DFT results

compound & symmetry & theory & cell volume [Å³] & number of atoms in the cell \\
\hline
RhLiCu4 & F-43m & MS-B86bl & 299.8 & 24 \\